Calculated properties

formula, space group, functional, result
In2Sn2S5, C2/m, r2SCAN+rVV10, conventional cell volume (Z = 2) 498.8 Å³
Mg2SeS, P-4m2, r²SCAN, unit cell volume 97.72 Å³; number of formula units Z 1
Ti4C3P, R-3m, r²SCAN, "unit cell volume (hexagonal axes, Z = 3) 272.9 Å³"
Ba6Mg5In, Immm, r²SCAN, unit cell volume (24 atoms) 989.5 Å³